Calculated properties

Q: What does PBE+D3(BJ) give for WSTe in #186?
A: The unit cell volume (Z = 2) is 121.8 Å³ and the volume per atom is 20.31 Å³.

Q: What does PBE0 give for cyanospinel K2Zn(CN)4?
A: The cell volume V (88 atoms) is 2013 Å³.

Q: What does GGA-PBEsol give for Rh4Zn3Al in #229?
A: The unit cell volume is 209.9 Å³ and the number of atoms in the cell is 16.

Q: What does r2SCAN meta-GGA give for Zr2Mg3Ge in #25?
A: The unit-cell volume (6 atoms) is 123.1 Å³.

Q: What does GGA-PBEsol give for RbK3F4 in Pm-3m?
A: The cell volume V (8 atoms) is 156.0 Å³.

Task: estimate the r2SCANh result for Ag12Hg6SnGe6S23 in #1.
Answer: unit-cell volume 1114 Å³ and number of formula units Z 1

Task: estimate the r2SCAN meta-GGA result for HfRh2Ir in P4/mmm.
Answer: cell volume 60.44 Å³, number of atoms in the cell 4 and volume per atom 15.11 Å³

Q: What does HISS give for MnZn3Se4 in #111?
A: The conventional cell volume is 188.2 Å³, the number of formula units Z is 1 and the volume per atom is 23.53 Å³.